Simulation summary

r2SCANh predicts that BaCdO2 [Pnma] has a formation energy from the elements of -2.05 eV per atom.
HSEsol predicts that Na20Ag4Ge7RuSe28 [P1] has a formation energy from the elements of -0.81 eV per atom.
r2SCAN+rVV10 gives Ta2NbTe6 [C2/m] (spin-unpolarized) a formation energy from the elements of -0.47 eV per atom.
PBEsol gives MgZr2C [R3m] a formation energy from the elements of -0.51 eV per atom.